First-principles data

monoclinic K3ScBr6 (space group P2_1/c, #14) by r2SCAN+rVV10 => Bader volume averaged over K sites 21.8 Å^3, Bader volume averaged over Sc sites 10.4 Å^3, Bader volume averaged over Br sites 42.1 Å^3
monoclinic Ti3CrB4 (space group Pm, #6) by r²SCAN => Bader volume averaged over Ti sites 9.1 Å^3, Bader volume averaged over Cr sites 10.8 Å^3, Bader volume averaged over B sites 10.3 Å^3
monoclinic Ba5Hg (space group C2/m, #12) by r²SCAN => Bader volume averaged over Ba sites 55.5 Å^3, Bader volume averaged over Hg sites 56.7 Å^3
hexagonal CaBi (space group P6_3/mmc, #194) by r2SCAN+rVV10 => Bader volume averaged over Ca sites 16.2 Å^3, Bader volume averaged over Bi sites 52.2 Å^3
orthorhombic Zr2Rh5As (space group Pbam, #55) by r²SCAN => Bader volume averaged over Zr sites 11.8 Å^3, Bader volume averaged over Rh sites 16.7 Å^3, Bader volume averaged over As sites 15.3 Å^3
cubic Ni2SiO4 (space group Fd-3m, #227) by r2SCAN+U => Bader volume averaged over Ni sites 8.2 Å^3, Bader volume averaged over Si sites 2.9 Å^3, Bader volume averaged over O sites 11.5 Å^3
triclinic C18H14CuN8 (space group P-1, #2) by r2SCAN+rVV10 => Bader volume averaged over Cu sites 9.4 Å^3, Bader volume averaged over C sites 10.3 Å^3, Bader volume averaged over N sites 17.0 Å^3, Bader volume averaged over H sites 6.2 Å^3
C19H15BINO2 (space group P-1) by r2SCAN+rVV10 => Bader volume averaged over C sites 11.0 Å^3, Bader volume averaged over H sites 6.1 Å^3, Bader volume averaged over B sites 2.0 Å^3, Bader volume averaged over O sites 18.5 Å^3, Bader volume averaged over N sites 14.1 Å^3, Bader volume averaged over I sites 46.8 Å^3
monoclinic C2H4CdIN5 (space group P2_1/c, #14) by r2SCAN+rVV10 => Bader volume averaged over Cd sites 19.7 Å^3, Bader volume averaged over C sites 5.0 Å^3, Bader volume averaged over N sites 14.9 Å^3, Bader volume averaged over H sites 3.7 Å^3, Bader volume averaged over I sites 52.9 Å^3
tetragonal Pd7SnSb2 (space group I4/mmm, #139) by r²SCAN => Bader volume averaged over Pd sites 17.9 Å^3, Bader volume averaged over Sn sites 15.8 Å^3, Bader volume averaged over Sb sites 19.3 Å^3
Sc10As3Se3 (space group P-62m) by r²SCAN => Bader volume averaged over Sc sites 13.7 Å^3, Bader volume averaged over As sites 29.5 Å^3, Bader volume averaged over Se sites 27.4 Å^3
monoclinic Sr6RhPd (space group C2/m, #12) by r2SCAN+rVV10 => Bader volume averaged over Sr sites 35.8 Å^3, Bader volume averaged over Rh sites 62.0 Å^3, Bader volume averaged over Pd sites 56.1 Å^3
cubic Zr3Ag (space group Pm-3n, #223) by r²SCAN => Bader volume averaged over Zr sites 19.4 Å^3, Bader volume averaged over Ag sites 27.1 Å^3
monoclinic Rb3AlS3 (space group C2/m, #12) by r2SCAN+rVV10 => Bader volume averaged over Rb sites 29.3 Å^3, Bader volume averaged over Al sites 5.3 Å^3, Bader volume averaged over S sites 39.9 Å^3
Ni4GaAl3 (space group R3) by r²SCAN => Bader volume averaged over Ni sites 16.5 Å^3, Bader volume averaged over Ga sites 12.6 Å^3, Bader volume averaged over Al sites 5.8 Å^3
tetragonal Pd9Pt2Sb (space group P4/mmm, #123) by r²SCAN => Bader volume averaged over Pd sites 14.8 Å^3, Bader volume averaged over Pt sites 17.2 Å^3, Bader volume averaged over Sb sites 16.4 Å^3
tetragonal TaSb2 (space group I4/mcm, #140) by r²SCAN => Bader volume averaged over Ta sites 16.5 Å^3, Bader volume averaged over Sb sites 24.9 Å^3
triclinic CdGaF5·7H2O (space group P-1, #2) by r2SCAN+rVV10 => Bader volume averaged over Cd sites 14.6 Å^3, Bader volume averaged over Ga sites 6.5 Å^3, Bader volume averaged over O sites 17.6 Å^3, Bader volume averaged over H sites 1.6 Å^3, Bader volume averaged over F sites 15.2 Å^3
triclinic C8H20N6O4S2 (space group P-1, #2) by r2SCAN+rVV10 => Bader volume averaged over C sites 7.8 Å^3, Bader volume averaged over H sites 3.6 Å^3, Bader volume averaged over O sites 15.9 Å^3, Bader volume averaged over N sites 15.5 Å^3, Bader volume averaged over S sites 30.2 Å^3
La2Zn5Al3 (space group Ibam) by r²SCAN => Bader volume averaged over La sites 23.2 Å^3, Bader volume averaged over Zn sites 21.1 Å^3, Bader volume averaged over Al sites 15.3 Å^3
NASICON-type CaHf4(PO4)6 by r²SCAN => Bader volume averaged over Ca sites 13.9 Å^3, Bader volume averaged over Hf sites 9.9 Å^3, Bader volume averaged over P sites 2.7 Å^3, Bader volume averaged over O sites 16.9 Å^3
rhombohedral Ag2Hf3OF12 (space group R-3m, #166) by r²SCAN => Bader volume averaged over Ag sites 19.5 Å^3, Bader volume averaged over Hf sites 9.2 Å^3, Bader volume averaged over O sites 12.4 Å^3, Bader volume averaged over F sites 12.2 Å^3
layered double perovskite Cs4Bi2MnCl12 by r2SCAN+U+rVV10 => Bader volume averaged over Cs sites 38.0 Å^3, Bader volume averaged over Bi sites 20.0 Å^3, Bader volume averaged over Mn sites 10.9 Å^3, Bader volume averaged over Cl sites 32.3 Å^3
monoclinic Sr3GaGe3 (space group C2/m, #12) by r²SCAN => Bader volume averaged over Sr sites 21.1 Å^3, Bader volume averaged over Ga sites 22.6 Å^3, Bader volume averaged over Ge sites 33.9 Å^3